Computed values

crystal	space group	functional	computed smallest direct gap [eV]
C12H12ClFN2O3	P-1, triclinic	r2SCAN+rVV10	2.28